Computed values

Calculations on Cd2Mn3Fe2S8 (space group Cm, no. 8) with r2SCAN+rVV10 yield a total magnetic moment of 5.00 μB per formula unit.
Calculations on MnNi15Cu4 (space group P-1, no. 2) with r2SCAN meta-GGA (remark: the magnetic order is undecided) yield a total magnetic moment of 13.93 μB per formula unit.
With r2SCAN meta-GGA, we obtain for Tb2Mo4Al3C3 (space group C2/m, no. 12) (remark: 4f moments left out) a total magnetic moment of 0.00 μB per formula unit.
Calculations on Ba2CeAg2S5 (space group C2/m, no. 12) with r2SCAN+rVV10 yield a total magnetic moment of 0.00 μB per formula unit.
With PBEsol+SOC, we obtain for CoAg2Cu2 (space group Fmmm, no. 69) (remark: another spin order may be lower) a total magnetic moment of 1.54 μB per formula unit.
Calculations on Sc2Ir2O7 (space group Fd-3m, no. 227) with r2SCAN meta-GGA yield a total magnetic moment of 2.00 μB per formula unit.
Calculations on ThPtAsN (space group P4/nmm) with r2SCAN meta-GGA yield a total magnetic moment of 0.00 μB per formula unit.
With r2SCAN meta-GGA, we obtain for HfCoPtZn (space group F-43m, no. 216) a total magnetic moment of 0.00 μB per formula unit.
With r2SCAN meta-GGA, we obtain for Pt2Nb11N10 (space group P3m1, no. 156) a total magnetic moment of 0.40 μB per formula unit.
With DFT (PBEsol), we obtain for La3Y2Al3O12 (space group Ia-3d) a total magnetic moment of 0.00 μB per formula unit.
Calculations on Rb3CoFe3O8 (space group P1, no. 1) with r2SCAN+U yield a total magnetic moment of 0.00 μB per formula unit.
Calculations on Hg3(AsO4)I (space group Pc, no. 7) with r2SCAN meta-GGA yield a total magnetic moment of 0.00 μB per formula unit.
Calculations on Rb2Ti6O13 (space group C2/m, no. 12) with r2SCANh yield a total magnetic moment of 0.00 μB per formula unit.
Calculations on Rb2CuScF6 (space group Fm-3m, no. 225) with r2SCAN+rVV10 yield a total magnetic moment of 0.00 μB per formula unit.
Calculations on half-Heusler MnPtSb with r2SCAN meta-GGA yield a total magnetic moment of 4.16 μB per formula unit.
Calculations on EuMnAlIn2 (space group P4/mmm, no. 123) with r2SCAN meta-GGA (remark: another spin order may be lower) yield a total magnetic moment of 9.02 μB per formula unit.
With r2SCAN meta-GGA, we obtain for ε-Ag2V4O11 (space group C2/m, no. 12) a total magnetic moment of 0.00 μB per formula unit.
Calculations on LaPd2Al2 (space group P4/nmm) with r2SCAN meta-GGA yield a total magnetic moment of 0.00 μB per formula unit.
Calculations on SrGeSe2 (space group Cc, no. 9) with r2SCAN+rVV10 yield a total magnetic moment of 0.00 μB per formula unit.
Calculations on CdIn2SnP4 (space group I-42m, no. 121) with r2SCAN meta-GGA yield a total magnetic moment of 0.00 μB per formula unit.
Calculations on FeCo3Ni8 (space group P-31m, no. 162) with WC yield a total magnetic moment of 12.67 μB per formula unit.
With r2SCAN meta-GGA, we obtain for D019 Ni3In (remark: other calculations of this phase find no net moment) a total magnetic moment of 0.86 μB per formula unit.
With r2SCAN meta-GGA, we obtain for MgIn2Ga (space group P4/mmm) a total magnetic moment of 0.00 μB per formula unit.
Calculations on CsNaSnSe3 (space group Cmcm, no. 63) with r2SCAN+rVV10 yield a total magnetic moment of 0.00 μB per formula unit.